DFT results

When Rh1 Sn4 [No. 152] is calculated with r2SCAN, for the best-conducting or the mean polarisation (remark: above a zero of ε1 at 0.31 eV that is too damped to count), the energy of the lowest plasmon for the best-conducting or the mean polarisation is 14.29 eV.
When In1 Sb1 Te2 [No. 141] is calculated with r2SCAN, for the best-conducting or the mean polarisation, the energy of the lowest plasmon for the best-conducting or the mean polarisation is 15.45 eV.
We ran r2SCAN, for the best-conducting or the mean polarisation on Hg1 Li2 Na5 [No. 129] and found that its energy of the lowest plasmon for the best-conducting or the mean polarisation is 6.81 eV.
We ran r2SCAN+rVV10, for the best-conducting or the mean polarisation on Au2 Cs1 Zn1 [No. 166] (wavelength: 633, thickness: 10) and found that its energy of the lowest plasmon for the best-conducting or the mean polarisation is 6.47 eV.
We ran r2SCAN, for the best-conducting or the mean polarisation on Cu1 Na1 Sb1 [No. 216] and found that its energy of the lowest plasmon for the best-conducting or the mean polarisation is 2.29 eV.
We ran r2SCAN, for the best-conducting or the mean polarisation on Li3 Pt2 Sb2 [No. 115] (remark: above a zero of ε1 at 2.63 eV that is too damped to count) and found that its energy of the lowest plasmon for the best-conducting or the mean polarisation is 15.34 eV.
We ran r2SCAN+rVV10, for the best-conducting or the mean polarisation on Li2RaBi2 [P4/nmm] and found that its energy of the lowest plasmon for the best-conducting or the mean polarisation is 2.04 eV.
We ran r2SCAN, for the best-conducting or the mean polarisation on Zr5CdP4 [P-3m1] and found that its energy of the lowest plasmon for the best-conducting or the mean polarisation is 18.15 eV.
When Ba1 In2 Pt2 [No. 139] is calculated with r2SCAN+rVV10, for the best-conducting or the mean polarisation (remark: above a zero of ε1 at 2.25 eV that is too damped to count), the energy of the lowest plasmon for the best-conducting or the mean polarisation is 11.23 eV.
When Ga1 Pt1 Zr1 [No. 216] is calculated with r2SCAN, for the best-conducting or the mean polarisation, the energy of the lowest plasmon for the best-conducting or the mean polarisation is 14.41 eV.
We ran r2SCAN+rVV10, for the best-conducting or the mean polarisation on As1 Se1 Th1 [No. 129] and found that its energy of the lowest plasmon for the best-conducting or the mean polarisation is 17.50 eV.
We ran PBEsol, for the best-conducting or the mean polarisation on Ag1 Al2 [No. 139] (wavelength: 633, thickness: 10) and found that its energy of the lowest plasmon for the best-conducting or the mean polarisation is 14.52 eV.